Task: estimate the r²SCAN+U result for a neutral Fe monovacancy in CaFeO2 (space group P-421m, tetragonal) (Fe-rich).
Answer: change of net moment 2 μB

Q: What does r²SCAN+U give for a neutral Ti vacancy in Sr3TiVO7 (space group I4mm) (Ti-rich)?
A: The change of net moment is 2 μB.